- Zr5Ge4 in P41212, (101) surface: r2SCAN meta-GGA surface formation energy 1.66 J m-2